DFT results

* BaLi₂Al (space group Cmcm): MACE-MPA-0 (machine-learned potential) cell volume V 454.4 Å³, number of formula units Z 4, volume per atom 28.40 Å³
* Ir (iridium): DFT (LDA) cell volume V (4 atoms) 55.46 Å³, volume per atom 13.86 Å³
* Hf2NbGe (space group P4/mmm): HISS cell volume V 75.94 Å³, number of atoms in the cell 4
* Lu₂Mn₃Fe (space group R3̄m): hybrid DFT (HSE06) (remark: doubtful) cell volume V (hexagonal axes, 18 atoms) 374.0 Å³
* LiNbO3-type magnesium metasilicate: revTPSS cell volume V (hexagonal axes, 30 atoms) 254.7 Å³
* MoCr₃Al₂C₂ (space group P3m1): hybrid DFT (HSE06) cell volume V 90.21 Å³, number of atoms in the cell 8, volume per atom 11.28 Å³
* B₃NSb₂ (space group P3m1): DFT-PBE cell volume V (12 atoms) 175.6 Å³, volume per atom 14.64 Å³
* C₂INO (space group P1̄): rev-vdW-DF2 cell volume V (Z = 2) 206.0 Å³